First-principles data

## NbSnTi2 in P42/mmc
DFT-PBE results
magnetic moment: 0.1 μ_B/atom

## Cl2LiNa in I-42d
DFT-r2SCAN results
magnetic moment: 0.0 μ_B/atom

## CuSe2Ti in P3m1
DFT-r2SCAN results
remark: the magnetic order is undecided
magnetic moment: 0.2 μ_B/atom

## FeK2S4Tc in P4222
r2SCAN+rVV10 results
remark: the magnetic order is undecided
magnetic moment: 0.1 μ_B/atom

## InLaPd in P-62m
DFT-r2SCAN results
magnetic moment: 0.0 μ_B/atom

## CeFe2P2 in I4/mmm
DFT-PBE results
magnetic moment: 0.0 μ_B/atom

## Cs2LiScI6 in P-3m1
r2SCAN+rVV10 results
magnetic moment: 0.0 μ_B/atom

## PRuTh in P63/mmc
DFT-PBEsol results
magnetic moment: 0.0 μ_B/atom

## CuTe2Cl in P21212
r2SCAN+rVV10 results
magnetic moment: 0.0 μ_B/atom

## Li3NaO2 in Pn-3m
rev-vdW-DF2 results
magnetic moment: 0.0 μ_B/atom

## AuZn2 in Cmcm
DFT-r2SCAN results
magnetic moment: 0.0 μ_B/atom

## Ba3O4Pb in R3m
r2SCAN+rVV10 results
magnetic moment: 0.0 μ_B/atom